Task: estimate the r²SCAN+U result for CdFe$_{2}$(AsO$_{4}$)$_{2}$(OH)$_{2}$ in P2$_{1}$/c, #14.
Answer: conventional cell volume (34 atoms) 397.5 Å³

Task: estimate the PET-OMAD-S+D3(BJ) (machine-learned potential) result for C$_{6}$H$_{6}$N$_{4}$O$_{2}$ in P$\bar{1}$, #2.
Answer: unit cell volume (36 atoms) 316.8 Å³ and volume per atom 8.800 Å³

Q: What does DFT-PBEsol give for Sr$_{2}$Cd$_{3}$O$_{5}$ in Immm, #71?
A: The cell volume (Z = 2) is 300.7 Å³.

Q: What does r²SCAN+rVV10 give for CaLuCuTe3 in P21/m?
A: The unit cell volume is 337.7 Å³, the number of formula units Z is 2 and the volume per atom is 28.14 Å³.

Task: estimate the r²SCAN+rVV10 result for Pb$_{2}$CdO$_{2}$I$_{2}$ in C2/m, #12.
Answer: unit cell volume 355.6 Å³ and number of atoms in the cell 14

Q: What does hybrid DFT (HSE06) give for La$_{2}$AgPt$_{5}$Al$_{4}$ in Cmmm, #65?
A: The unit-cell volume (Z = 2) is 442.2 Å³.

Task: estimate the SevenNet-l3i5 (machine-learned potential) result for TiMo$_{3}$N$_{4}$ in P2/m, #10.
Answer: unit cell volume 80.71 Å³ and number of formula units Z 1

Q: What does DFT (r2SCAN) give for Hf$_{3}$Pd in Pm$\bar{3}$n, #223?
A: The unit cell volume (Z = 2) is 157.2 Å³.